Calculated properties

crystal; space group; case; theory; calculated band gap [eV]; measured
Al4Ir3Tc; Pmmm; -; DFT-r2SCAN; 0.0; -
Al2Ag2La(100) surface; I4/mmm; 4.5 Å thick; HSE12s; 0.0; -
scheelite-type yttrium orthovanadate; I41/a; -; DFT (LDA); 2.8; YVO4 (I41/amd): band gap 3.5 eV (host of activated phosphor)
ZnSb2; Pna21; -; DFT-r2SCAN; 0.9; -